Mn7OsIr2Ga2 (space group I-4m2); r2SCAN; magnetisation μ0M in r2SCAN: 0.25 T; self-consistent anisotropy field in r2SCAN: 120.6 T; self-consistent bound on the energy product in r2SCAN: 12 kJ/m³; self-consistent magnetic hardness κ in r2SCAN: 15.59